DFT results

stannite-type copper zinc tin sulphide, substitutional Sb on the Sn site (Sb_Sn)
functional: r²SCAN with HSE06 band edges
unpaired electron number in the q = +1 state: 0.00
unpaired electron number in the q = 0 state: 1
unpaired electron number in the q = -1 state: 0.00

2H-molybdenum sulfoselenide (#186), Se-on-Mo antisite (Se_Mo)
functional: r²SCAN+rVV10 with HSE06 band edges
remark: further charges may be stable
unpaired electron number in the q = 0 state: 0.00
unpaired electron number in the q = -1 state: 1
unpaired electron number in the q = -2 state: 0.00

cubic NaBa4Sb3O12 (#229), substitutional N on the O site (N_O), Wyckoff 12d, x = 0.25, y = 0, z = 0.5
functional: r²SCAN with HSE06 band edges
unpaired electron number in the q = +1 state: 2
unpaired electron number in the q = 0 state: 1
unpaired electron number in the q = -1 state: 0.00

orthorhombic calcium pyroselenite (#61), substitutional La on the Ca site (La_Ca)
functional: r²SCAN with HSE06 band edges
remark: further charges may be stable
unpaired electron number in the q = +1 state: 0.00
unpaired electron number in the q = 0 state: 1
unpaired electron number in the q = -1 state: 0.00

zinc-blende GeSi, substitutional Mg on the Si site (Mg_Si)
functional: r²SCAN with HSE06 band edges
unpaired electron number in the q = -1 state: 1
unpaired electron number in the q = -2 state: 0.00

monoclinic magnesium metaphosphate (#15), substitutional Li on the Mg site (Li_Mg), Wyckoff position 4c at (0.25, 0.25, 0)
functional: r²SCAN with HSE06 band edges
remark: further charges may be stable
unpaired electron number in the q = 0 state: 1
unpaired electron number in the q = -1 state: 0.00

α-trisilicon tetranitride, Al interstitial defect (Al_i)
functional: r²SCAN with HSE06 band edges
unpaired electron number in the q = +3 state: 0.00
unpaired electron number in the q = +2 state: 1
unpaired electron number in the q = +1 state: 0.00
unpaired electron number in the q = 0 state: 1
unpaired electron number in the q = -1 state: 0.00
unpaired electron number in the q = -2 state: 1

bixbyite yttrium sesquioxide, substitutional Mg on the Y site (Mg_Y), Wyckoff 24d, x = 0.28, y = 0, z = 0.25
functional: r²SCAN with HSE06 band edges
remark: further charges may be stable
unpaired electron number in the q = +1 state: 0.00
unpaired electron number in the q = 0 state: 1
unpaired electron number in the q = -1 state: 0.00

orthorhombic C14H10N6S4Zn (#18), C-site vacancy (V_C), Wyckoff position 4c at (0.1, 0.3, 0.12)
functional: r²SCAN+rVV10 with HSE06 band edges
remark: further charges may be stable
unpaired electron number in the q = +1 state: 1
unpaired electron number in the q = 0 state: 0.00

LaTaO4 (Cmc21), La vacancy
functional: r²SCAN with HSE06 band edges
remark: further charges may be stable; The perfect crystal gains by a distortion that a defect or a carrier set off in the larger supercell, so it is probably unstable at 0 K, and these numbers are for the undistorted form
unpaired electron number in the q = +3 state: 0.00
unpaired electron number in the q = +2 state: 1
unpaired electron number in the q = -2 state: 1
unpaired electron number in the q = -3 state: 0.00

Mg4Sb2O9 (P-3c1), Mg vacancy, site 4d at 1/3 2/3 0.31
functional: r²SCAN with HSE06 band edges
unpaired electron number in the q = -1 state: 1
unpaired electron number in the q = -2 state: 0.00

monoclinic indium orthoniobate (#12), substitutional Ni on the Nb site (Ni_Nb)
functional: r²SCAN with HSE06 band edges
remark: further charges may be stable
unpaired electron number in the q = +3 state: 2
unpaired electron number in the q = +2 state: 1
unpaired electron number in the q = +1 state: 0.00
unpaired electron number in the q = -1 state: 2
unpaired electron number in the q = -2 state: 3

2H-tungsten(IV) selenide, substitutional H on the Se site (H_Se)
functional: r²SCAN+rVV10 with HSE06 band edges
unpaired electron number in the q = +1 state: 0.00
unpaired electron number in the q = 0 state: 1

monoclinic Cu2HgGeSeS3 (#8), substitutional Ni on the Cu site (Ni_Cu)
functional: r²SCAN with HSE06 band edges
unpaired electron number in the q = +1 state: 2
unpaired electron number in the q = 0 state: 1

monoclinic Li2In2SiSe6 (#9), substitutional Mg on the Li site (Mg_Li), Wyckoff site 4a, x = 0.21, y = 0.3, z = 0.67
functional: r²SCAN+rVV10 with HSE06 band edges
remark: further charges may be stable
unpaired electron number in the q = +1 state: 0.00
unpaired electron number in the q = 0 state: 1

orthorhombic InGaS3 (#36), interstitial S (S_i)
functional: r²SCAN+rVV10 with HSE06 band edges
unpaired electron number in the q = +2 state: 0.00
unpaired electron number in the q = +1 state: 1
unpaired electron number in the q = 0 state: 0.00
unpaired electron number in the q = -2 state: 0.00

H-LaBO3 (P21/m), La vacancy
functional: r²SCAN with HSE06 band edges
remark: further charges may be stable
unpaired electron number in the q = +1 state: 0.00
unpaired electron number in the q = -1 state: 0.00
unpaired electron number in the q = -2 state: 1
unpaired electron number in the q = -3 state: 0.00

triclinic MgGe2O5 (#2), interstitial O (O_i)
functional: r²SCAN with HSE06 band edges
unpaired electron number in the q = +2 state: 0.00
unpaired electron number in the q = +1 state: 1
unpaired electron number in the q = 0 state: 0.00
unpaired electron number in the q = -1 state: 1
unpaired electron number in the q = -2 state: 0.00

triclinic aluminium orthovanadate (#2), vanadium-on-Al antisite, 2i site at (0.25, 0.8, 0.09)
functional: r²SCAN with HSE06 band edges
unpaired electron number in the q = +2 state: 0.00
unpaired electron number in the q = +1 state: 1
unpaired electron number in the q = 0 state: 2
unpaired electron number in the q = -1 state: 3

trigonal Na14Mg2Te9 (#147), substitutional Al on the Mg site (Al_Mg)
functional: r²SCAN+rVV10 with HSE06 band edges
remark: further charges may be stable
unpaired electron number in the q = +1 state: 0.00
unpaired electron number in the q = 0 state: 1

triclinic BaP8 (#2), substitutional Ge on the P site (Ge_P), 2i site at (0.1, 0.73, 0.96)
functional: r²SCAN with HSE06 band edges
unpaired electron number in the q = +1 state: 0.00
unpaired electron number in the q = 0 state: 1
unpaired electron number in the q = -1 state: 0.00

tetragonal AgCd2GaS4 (#121), substitutional Ni on the Ga site (Ni_Ga)
functional: r²SCAN with HSE06 band edges
remark: further charges may be stable
unpaired electron number in the q = 0 state: 3
unpaired electron number in the q = -1 state: 2

delafossite YCuO2 (R-3m), Cu on Y's site
functional: r²SCAN with HSE06 band edges
remark: further charges may be stable
unpaired electron number in the q = 0 state: 2
unpaired electron number in the q = -1 state: 1
unpaired electron number in the q = -2 state: 0.00
unpaired electron number in the q = -4 state: 0.00

orthorhombic Y3AlO6 (#36), interstitial Y (Y_i)
functional: r²SCAN with HSE06 band edges
unpaired electron number in the q = +3 state: 0.00
unpaired electron number in the q = +2 state: 1
unpaired electron number in the q = +1 state: 2
unpaired electron number in the q = 0 state: 1

triclinic hafnium titanate (#2), O-site vacancy (V_O), 2i site at (0.29, 0.04, 0.38)
functional: r²SCAN with HSE06 band edges
remark: further charges may be stable
unpaired electron number in the q = +2 state: 0.00
unpaired electron number in the q = +1 state: 1
unpaired electron number in the q = 0 state: 0.00

CuAu-ordered Ga2AsP (P-4m2), P on Ga's site
functional: r²SCAN with HSE06 band edges
unpaired electron number in the q = +2 state: 0.00
unpaired electron number in the q = +1 state: 1
unpaired electron number in the q = 0 state: 0.00
unpaired electron number in the q = -1 state: 1

tetragonal ZnAl2GeN4 (#121), substitutional Ni on the Zn site (Ni_Zn)
functional: r²SCAN with HSE06 band edges
remark: further charges may be stable
unpaired electron number in the q = +1 state: 3
unpaired electron number in the q = 0 state: 2
unpaired electron number in the q = -1 state: 1

zinc-blende AlAs (F-43m), Si on Al's site
functional: r²SCAN with HSE06 band edges
remark: further charges may be stable
unpaired electron number in the q = +1 state: 0.00
unpaired electron number in the q = 0 state: 1

tetragonal AgCuAl2Se4 (#121), substitutional Co on the Cu site (Co_Cu)
functional: r²SCAN with HSE06 band edges
remark: further charges may be stable
unpaired electron number in the q = +1 state: 3
unpaired electron number in the q = 0 state: 2

scheelite lutetium vanadate, Lu-site vacancy (v_Lu)
functional: r²SCAN with HSE06 band edges
remark: further charges may be stable
unpaired electron number in the q = +2 state: 1
unpaired electron number in the q = +1 state: 0.00
unpaired electron number in the q = -1 state: 0.00
unpaired electron number in the q = -3 state: 0.00

tetragonal BeAl2SiN4 (#121), Be-site vacancy (V_Be)
functional: r²SCAN with HSE06 band edges
unpaired electron number in the q = -1 state: 1
unpaired electron number in the q = -2 state: 0.00

tetragonal MgInAlTe4 (#82), substitutional Zn on the In site (Zn_In)
functional: r²SCAN+rVV10 with HSE06 band edges
remark: further charges may be stable
unpaired electron number in the q = 0 state: 1
unpaired electron number in the q = -1 state: 0.00